Computed values

According to DFT (r2SCAN), VIr5Al4 (P4/mmm) has a magnetic moment of 0.0 μB/atom. At the r²SCAN + spin-orbit coupling level, holes in Ba2InSbSe5 (Cmc21) (remark: The undoped crystal's own electrons and holes change the coefficient by 10 μV/K or more up to 10¹⁸ per cm³ at 900 K, and the second set's often at heavier doping and lower temperature too. Those values hang on the gap, and on giving electrons and holes the same relaxation time. r2SCAN usually makes a gap too narrow. HSE06 gives these bands a gap of 1.45 eV) shows a thermoelectric power (TEP) at 300 K with doping of 1e+18 per cubic centimetre of 527 μV K⁻¹, a thermoelectric power (TEP) at 300 K with doping of 1e+19 per cubic centimetre of 332 μV K⁻¹, a thermoelectric power (TEP) at 300 K with doping of 1e+20 per cubic centimetre of 156 μV K⁻¹ and a thermoelectric power (TEP) at 300 K with doping of 1e+21 per cubic centimetre of 26 μV K⁻¹. At the hybrid DFT (HSE06) level, ZnNa<sub>6</sub>Br<sub>6</sub>Cl<sub>2</sub> (Fm-3m) shows a theoretical direct band gap of 4.75 eV and a theoretical band gap with SOC of 4.69 eV. According to DFT (r2SCAN), the lanthanum molybdenum selenide La<sub>6</sub>MoSe<sub>12</sub> (R-3) (remark: doubtful: the gap is so narrow that the bands may be inverted) has a reciprocal of the direction-averaged inverse hole effective mass of 0.770 m0. According to DFT (r2SCAN), the Cu-Au-Al compound CuAu<sub>7</sub>Al<sub>2</sub> (I4/mmm) has a free-carrier plasma energy without interband screening of 7.46 eV, a plasmonic figure of merit −ε′/ε″ at 633 nm of 2.6, a solar absorptance α<sub>s</sub> (opaque) of 17 %, a visible light transmittance of a 10 nm film of 38 %, a width of the photon-energy range with hyperbolic dispersion of 0.00 eV and a mean imaginary part of the interband dielectric function from 800 to 2500 nm of 44. According to DFT (r2SCAN), the magnesium gold oxide MgAuO<sub>2</sub> (P-1) has a bulk modulus B of 135 GPa. At the r²SCAN with HSE06 band edges level, phosphorus substituting for silicon (P<sub>Si</sub>) in sillenite Bi<sub>12</sub>SiO<sub>20</sub> (at the chemical potential limit most favorable to the defect) shows a formation energy at the VBM for charge state +1 of -2.76 eV and a formation energy at the VBM for charge state 0 of 0.84 eV. At the r²SCAN+U level, the lithium hafnium vanadium fluoride LiHf<sub>2</sub>VF<sub>11</sub> (C2/m) shows a magnetic moment of 0.0 μB/atom. According to DFT (r2SCAN), the Sr-Au-In compound SrAu<sub>6</sub>In<sub>4</sub> (P-6) has a number of 5d electrons per gold atom in filled states of 9.7, a gold 5d band centre (filled states only, Fermi level at zero) of -4.73 eV, a number of 5s electrons per indium atom in filled states of 1.4, an indium 5s band centre (filled states only, Fermi level at zero) of -5.56 eV, a number of 5p electrons per indium atom in filled states of 2.3 and an indium 5p band centre (filled states only, Fermi level at zero) of -3.49 eV. According to r²SCAN + spin-orbit coupling, electrons in Cu<sub>2</sub>Bi<sub>2</sub>O<sub>2</sub>TeSe (P4mm) (remark: The undoped crystal's own electrons and holes change the coefficient by 10 μV/K or more up to 10¹⁹ per cm³ at 300 K, up to 10²⁰ at 600 K and up to 10²⁰ at 900 K, and the second set's often at heavier doping and lower temperature too. Those values, of which some even have their sign reversed, hang on the gap, and on giving electrons and holes the same relaxation time. r2SCAN can close a real gap. HSE06 gives these bands a gap of 0.24 eV) has a thermoelectric power (TEP) at 600 K with doping of 1e+18 per cubic centimetre of 10 μV K⁻¹, a thermoelectric power (TEP) at 600 K with doping of 1e+19 per cubic centimetre of -1 μV K⁻¹, a thermoelectric power (TEP) at 600 K with doping of 1e+20 per cubic centimetre of -76 μV K⁻¹ and a thermoelectric power (TEP) at 600 K with doping of 1e+21 per cubic centimetre of -73 μV K⁻¹. At the DFT (r2SCAN) level, the W-Zn-Cd-Al compound W<sub>3</sub>Zn<sub>2</sub>CdAl<sub>6</sub> (Fmmm) shows a minimum optical phonon frequency ω<sub>min</sub> at the Γ point (imaginary modes negative) of 75.94 cm⁻¹. According to DFT (r2SCAN), a dilute Sn solute in iron silicide FeSi<sub>2</sub> (P4/mmm) has a Sn solution enthalpy of 1.74 eV, a dissolution energy of tin at saturation of 1.74 eV and a change in crystal volume on incorporating a single tin impurity of 9.7 Å³.